First-principles data

Formula, Space group, Functional, Electron density of states mass [m_e], Effective density of conduction states at 300 K [per cm³], Distance to the next conduction band [eV], Hole mass [m_e], Hole density of states mass [m_e], Effective density of valence states at 300 K [per cm³]
AgBa2N, R3m, r2SCAN+rVV10, 0.35, 5.1e+18, 0.57, 0.73, 4.2, 2.1e+20